Computed values

We ran PBE+D3(BJ) on pseudocubic CdIn2Se4 and found that its volume of the conventional unit cell is 201.1 Å³ and its number of formula units Z is 1.
When Ta4SiC2As (P-6m2, hexagonal) is calculated with r²SCAN, the volume of the conventional unit cell (Z = 1) is 111.8 Å³.
We ran PET-OMat-S (machine-learned potential) on Ta3TiCu6Ga2 (Cm) and found that its volume of the conventional unit cell is 349.8 Å³ and its number of formula units Z is 2.
We ran PBEsol on TiSnS4 (I-4, tetragonal) and found that its volume of the conventional unit cell (Z = 2) is 303.1 Å³.
When KLaW2O8 (I-4, tetragonal) is calculated with r²SCAN, the volume of the conventional unit cell (Z = 2) is 355.9 Å³ and the volume per atom is 14.83 Å³.
When Sr2Zr2O3S3 (Pmmm, orthorhombic) is calculated with SevenNet-0 (machine-learned potential), the volume of the conventional unit cell (Z = 1) is 199.2 Å³.
We ran PBE on ScMnCo (Amm2) and found that its volume of the conventional unit cell (24 atoms) is 332.6 Å³.
We ran r²SCAN on BaZr4Tc3Sb (I4/mmm, tetragonal) and found that its volume of the conventional unit cell is 832.3 Å³, its number of atoms in the cell is 36 and its volume per atom is 23.12 Å³.
When HfFeGe (P6_3/mmc, hexagonal) is calculated with PBEsol, the volume of the conventional unit cell (Z = 2) is 88.71 Å³ and the volume per atom is 14.79 Å³.
When Hf7Ga2O6 (C2/m, monoclinic) is calculated with PBEsol, the volume of the conventional unit cell is 417.0 Å³ and the number of atoms in the cell is 30.
When CuFeC2O6 (R-3, rhombohedral) is calculated with CHGNet 0.3.0 (machine-learned potential), the volume of the conventional unit cell (hexagonal axes) is 295.5 Å³ and the number of atoms in the cell is 30.
When Ag2ZnI4 (I-42m, tetragonal) is calculated with HSEsol, the volume of the conventional unit cell (Z = 2) is 499.1 Å³.
We ran HSEsol on RbLi3TiS4 (P-1, triclinic) and found that its volume of the conventional unit cell is 772.9 Å³ and its number of formula units Z is 4.
We ran r²SCAN on BeAl2C2 (Pnma) and found that its volume of the conventional unit cell (20 atoms) is 200.6 Å³.
When Ge2Sn3ZnO6 (P4mm, tetragonal) is calculated with r2SCAN+rVV10, the volume of the conventional unit cell (Z = 1) is 188.2 Å³.
When Sc2N (I41/amd) is calculated with r²SCAN, the volume of the conventional unit cell is 191.7 Å³ and the number of atoms in the cell is 12.